Simulation summary

LiNO3·3H2O (Cmcm) by r²SCAN+rVV10 => magnitude of the N quadrupole coupling constant 0.162 MHz, highest nuclear quadrupole resonance frequency of nitrogen 0.151 MHz